DFT results

ZnTe (F-43m) by AMSET without the carriers' screening of phonons (r²SCAN's bands fitted to HSE06's, with spin-orbit coupling) → AMSET-calculated electron mobility μ_e at 600 K 247 cm2/V·s, AMSET-predicted Seebeck coefficient α at 600 K for 10¹⁹ cm⁻³ electron doping -149 μV K⁻¹, AMSET electron mobility along the second-best axis at 600 K 247 cm2/V·s, 1/τ_POP (electrons, pure crystal, 600 K) 48.6 per ps, Fröhlich scattering fraction for electrons in the impurity-free crystal at 600 K 93 %, best-to-worst-axis S²σ ratio at 600 K from AMSET, at the electron concentration that maximizes the best-axis S²σ 1.0
Na2MgSiO4 (Pc) by AMSET without the carriers' screening of phonons (r²SCAN's bands fitted to HSE06's, with spin-orbit coupling) → AMSET-calculated electron mobility μ_e at 600 K 11 cm2/V·s, AMSET-calculated power factor (PF) at 600 K, maximised over electron concentration 1.4 μW/(cm K²), AMSET-predicted Seebeck coefficient α at 600 K for 10¹⁹ cm⁻³ electron doping -263 μV K⁻¹, maximum n-type thermoelectric figure of merit at 600 K for an assumed κ_L 0.08, AMSET electron mobility along the second-best axis at 600 K 11 cm2/V·s, 1/τ_POP (electrons, pure crystal, 600 K) 320.1 per ps